Calculations on Tl4TiSnO6 (P21/m) (temperature: 300) with r²SCAN+U yield a lattice thermal conductivity along the c axis at 300 K (BTE, r2SCAN+U) of 0.75 W m⁻¹ K⁻¹.